DFT results

## AlGa$_2$As$_3$ (P3m1)
LDA results
unit cell volume: 133.5 Å³
number of atoms in the cell: 6

## GdSeO$_3$F (P-1)
r²SCAN results
conventional cell volume: 204.4 Å³
number of atoms in the cell: 12

## Al$_5$NiPtBa (Imm2)
PBEsol results
cell volume (16 atoms): 300.0 Å³

## hafnium diarsenide (Pnma)
r²SCAN+rVV10 results
unit cell volume (12 atoms): 222.6 Å³

## Zr$_2$Hf$_4$CP$_5$ (Cm)
r²SCAN results
volume of the unit cell: 411.3 Å³
number of formula units Z: 2

## TaFeCSe$_2$ (P3m1)
rev-vdW-DF2 results
volume of the unit cell (Z = 1): 78.30 Å³

## SnZrTe$_4$ (Cmc2$_1$)
rev-vdW-DF2 results
volume of the conventional unit cell: 758.5 Å³
number of formula units Z: 4
volume per atom: 31.60 Å³

## CoSc$_4$Te (Pnma)
r²SCAN+rVV10 results
volume of the unit cell (24 atoms): 496.1 Å³
volume per atom: 20.67 Å³